{"formula": "Y2Ru2Zn15", "sg": "R-3m", "xc": "r2SCAN meta-GGA", "electronic density of states at the Fermi level N(E_F) [per eV per atom]": 0.26}
{"formula": "V4GeC2S", "sg": "P-6m2", "xc": "r2SCAN meta-GGA", "bare conduction-electron plasma energy E_p [eV]": 4.01, "minimum Drude plasma frequency over polarization directions [eV]": 3.45, "position of the lowest plasmon resonance [eV]": 22.38, "−Re(ε)/Im(ε) at a wavelength of 633 nm": 0.31, "solar absorptance of an opaque sample [%]": 40, "fraction of daylight transmitted by a 10-nm-thick film [%]": 32}
{"formula": "Sc8AsSe4S3", "sg": "R-3m", "xc": "r2SCAN meta-GGA", "mean Bader atomic volume of scandium [Å3]": 11.2, "mean Bader atomic volume of arsenic [Å3]": 28.7, "mean Bader atomic volume of selenium [Å3]": 29.1, "mean Bader atomic volume of sulfur [Å3]": 25.2}
{"formula": "TaW3Se8", "sg": "Imm2", "case": "Ta_W[0] defect (site 2 of 2), 24-atom supercell, elemental reference states", "xc": "r²SCAN+D3(BJ)", "formation energy [eV]": -0.86}
{"formula": "La3AuGeSe7", "sg": "P63", "xc": "r²SCAN+rVV10", "bulk-to-shear modulus ratio": 1.94, "longitudinal sound velocity [km/s]": 3.89, "shear-wave speed c_s [km/s]": 2.15, "mean acoustic wave velocity [km/s]": 2.40, "Debye temp. [K]": 241, "minimum lattice thermal conductivity [W/m-K]": 0.52}
{"formula": "Pd4Cu3Al2", "sg": "P-3m1", "xc": "r2SCAN meta-GGA", "elastic stiffness constant C11 [GPa]": 283, "elastic stiffness constant C12 [GPa]": 138, "elastic stiffness constant C13 [GPa]": 102, "elastic stiffness constant C33 [GPa]": 299, "elastic stiffness constant C44 [GPa]": 54.6, "elastic stiffness constant C14 [GPa]": -35.0}
{"formula": "Nb2Ni3Al", "sg": "P63/mmc", "xc": "r2SCAN meta-GGA", "closest Ni–Ni contact distance [angstrom]": 2.38, "shortest Ni–Al bond length [angstrom]": 2.42, "shortest Nb–Ni bond length [angstrom]": 2.80}
{"formula": "Zn5S3SeTe", "sg": "R3m", "case": "(10-10) in-plane biaxial strain of +1.5%", "xc": "r2SCAN meta-GGA", "lattice parameter a [angstrom]": 3.936, "cell parameter along the c axis [angstrom]": 49.20, "ρ_calc [g/cc]": 4.691, "mean distance to the closest neighbouring atom [angstrom]": 2.394, "minimum distance from Se to its nearest neighbors [angstrom]": 2.445, "maximum distance from Se to its first-shell neighbors [angstrom]": 2.479}
{"formula": "Li3Ga3Te2S4", "sg": "I-42d", "xc": "DD-r²SCANH with spin-orbit coupling", "bandgap difference (lowest direct − fundamental, DD-r2SCANH) [eV]": 0.00}
{"formula": "Cu2TiSe3", "sg": "C2/m", "case": "Ti_Cu defect, Wyckoff position 4i (0.04, 0, 0.16), at the chemical potential limit that most favours the defect", "xc": "r²SCAN with HSE06 band edges", "remark": "further charges may be stable", "defect formation energy of the +3 charge state for E_F at the valence band edge [eV]": 0.26, "defect formation energy of the +2 charge state for E_F at the valence band edge [eV]": 0.39, "defect formation energy of the +1 charge state for E_F at the valence band edge [eV]": 0.62, "defect formation energy of the 0 charge state for E_F at the valence band edge [eV]": 1.41}
{"formula": "InAlSb2", "sg": "P-4m2", "case": "1 GPa", "xc": "DFT-LDA", "mean atomic volume [Å³/atom]": 30.7}
{"formula": "Cd2HgZn2Te5", "sg": "Cm", "xc": "optB86b-vdW", "calculated energy gap between occupied and unoccupied states [eV]": 0.168}
{"formula": "TaWCo6", "sg": "Pmm2", "case": "(001) in-plane biaxial strain of +1%", "xc": "HSE06 hybrid DFT", "magnetization M [Bohr magnetons per atom]": 0.89}
{"formula": "CaMg2CrN4", "sg": "Pmn21", "case": "free holes", "xc": "r²SCAN with spin–orbit coupling", "300 K Seebeck coefficient when doped to 1e+18 carriers per cubic centimeter [uV/K]": 711, "300 K Seebeck coefficient when doped to 1e+19 carriers per cubic centimeter [uV/K]": 512, "300 K Seebeck coefficient when doped to 1e+20 carriers per cubic centimeter [uV/K]": 316, "300 K Seebeck coefficient when doped to 1e+21 carriers per cubic centimeter [uV/K]": 138}
{"formula": "La3CuGeSe7", "sg": "P63", "case": "interstitial H, in the growth that favours it most", "xc": "r²SCAN+rVV10 with HSE06 band edges", "remark": "further charges may be stable", "formation energy with the Fermi level at midgap [eV]": 1.82}
{"formula": "Pt5SiAs", "sg": "P4/mmm", "xc": "r2SCAN meta-GGA", "mean atomic volume [Å³/atom]": 15.6}
{"formula": "Pb2ZrTiO6", "sg": "P4mm", "case": "Al_Ti defect", "xc": "r²SCAN with HSE06 band edges", "remark": "further charges may be stable", "full width at half maximum of the emission band at room temperature for electron capture at charge 0 [eV]": 0.62}
{"formula": "TiPt", "case": "(110) film, about 8 Å thick, with Au for the outermost Pt", "xc": "HISS", "calculated bandgap energy [eV]": 0.00}
{"formula": "Mn2Bi", "sg": "P4/nmm", "xc": "HSE06 hybrid DFT", "remark": "not the ground state; doubtful", "shear modulus (VRH average) [GPa]": 22.46, "modulus of elasticity (Hill average) [GPa]": 59.00, "C11 [GPa]": 84.07, "C12 [GPa]": 34.45, "C13 [GPa]": 35.12, "C33 [GPa]": 98.09}
{"formula": "Ni5InS2", "sg": "I4/mmm", "xc": "r2SCAN meta-GGA", "ρ_calc [g/cc]": 6.59, "formation energy with respect to competing phases [meV per atom]": 53, "atomisation energy per atom [eV/atom]": 4.24, "DOS at the Fermi level [per eV per atom]": 0.51}
{"formula": "BaZr4(PO4)6", "sg": "R-3", "case": "Zr_Ba defect, at the allowed chemical potentials that minimize its formation energy", "xc": "r²SCAN with HSE06 band edges", "remark": "further charges may be stable", "defect formation energy of the +2 charge state for E_F at the valence band edge [eV]": -3.93, "defect formation energy of the +1 charge state for E_F at the valence band edge [eV]": -0.29, "defect formation energy of the 0 charge state for E_F at the valence band edge [eV]": 4.07, "defect formation energy of the -1 charge state for E_F at the valence band edge [eV]": 9.88}
{"formula": "Ag2NiGaF7", "sg": "Imma", "xc": "r²SCAN+U", "unsigned quadrupole coupling constant (QCC) of Ga [MHz]": 5.70, "Ga NQR frequency ν_NQR (highest line) [MHz]": 2.90}
{"formula": "CuCdF4", "sg": "I4/mcm", "case": "at 300 kelvin", "xc": "r2SCAN meta-GGA", "frequency ω at which the normalized cumulative κ_L reaches 50% [cm⁻¹]": 51, "frequency ω at which the normalized cumulative κ_L reaches 90% [cm⁻¹]": 212}
{"formula": "RbHfF5", "sg": "Cmce", "xc": "r2SCAN meta-GGA", "maximum phonon frequency [cm⁻¹]": 626, "average phonon frequency [cm⁻¹]": 256, "Debye characteristic temperature from the first moment of the phonon spectrum [K]": 490, "largest gap in the phonon spectrum [cm⁻¹]": 19, "phonon zero-point energy E_ZP [meV per atom]": 47.5, "c_v at 298 K [J g⁻¹ K⁻¹]": 0.416}
{"formula": "YCo2Al", "sg": "Pmma", "xc": "r2SCAN meta-GGA", "average Y Bader charge [e]": 1.54, "average Co Bader charge [e]": -0.74, "average Al Bader charge [e]": -0.06}
{"formula": "SrPdZn", "sg": "P63/mmc", "xc": "r2SCAN meta-GGA", "unsigned quadrupole coupling constant (QCC) of Pd [MHz]": 82.3, "Pd NQR frequency ν_NQR (highest line) [MHz]": 24.7, "V_zz(Zn) [×10²¹ V/m²]": 7.64, "EFG asymmetry parameter η at the Zn site": 0.00, "unsigned quadrupole coupling constant (QCC) of Zn [MHz]": 22.5, "Zn NQR frequency ν_NQR (highest line) [MHz]": 6.76}
{"formula": "BiNbO4", "sg": "P-1", "case": "neutral Bi vacancy, site 2i at 0.27 0.12 0.63, Bi-rich", "xc": "r2SCAN meta-GGA", "formation energy [eV]": 6.19}
{"formula": "Chevrel LiMo6Se8", "xc": "r2SCAN meta-GGA", "mean Bader atomic volume of lithium [Å3]": 4.6, "mean Bader atomic volume of molybdenum [Å3]": 14.0, "mean Bader atomic volume of selenium [Å3]": 28.1}
{"formula": "β-TeO3", "xc": "SG4", "shear modulus (VRH average) [GPa]": 101.3, "modulus of elasticity (Hill average) [GPa]": 225.5, "C11 [GPa]": 199.9, "C12 [GPa]": -19.96, "C13 [GPa]": 80.80, "C33 [GPa]": 259.4}
{"formula": "LaRh2Ga2(001) surface", "sg": "P4/nmm", "case": "Ga-terminated, with 2 Rh beneath and, on the other side, La-terminated, with Rh beneath", "xc": "r2SCAN meta-GGA", "averaged surface energy E_surf [J/m2]": 1.45, "average isotropic surface stress (positive = tensile) [N/m]": 1.5}
{"formula": "Ag3MnF8", "sg": "C222", "xc": "r²SCAN+U", "average Ag Bader charge [e]": 0.99, "average Mn Bader charge [e]": 2.25, "average F Bader charge [e]": -0.65}
{"formula": "non-crystalline Fe48Co22Si19P11", "xc": "r2SCAN meta-GGA", "remark": "a learned potential made the glass", "density d [g/cc]": 7.01}